DFT results

With AFQMC on the volume (with the RPA's size correction), we obtain for MgGaAlS4 (I-4) a B_0 (AFQMC) of 44.6 GPa, an AFQMC atomic volume of 21.79 A^3/atom and an auxiliary-field quantum Monte Carlo correction to the volume of -1.6 %.